Simulation summary

- YInS3 (space group No. 40): r²SCAN+rVV10 (remark: without LO-TO splitting) highest-frequency Γ mode without LO–TO splitting 357 cm^-1